Calculated properties

formula, symmetry, case, theory, remark, barrier to splitting gaseous N2 in RPBE [eV]
uranium technetium germanide U4Tc7Ge6, "Im-3m, no. 229", (211) face, RPBE, "on (211), nearest to Tc", 0.16